{"formula": "IrRhCoNi", "sg": "R3m", "xc": "MACE-MPA-0 (machine-learned potential)", "unit-cell volume (hexagonal axes) [Å³]": 155.0, "number of atoms in the cell": 12}
{"formula": "TcSr2KO5", "sg": "Immm, No. 71", "xc": "r2SCAN", "volume of the unit cell [Å³]": 272.9, "number of formula units Z": 2}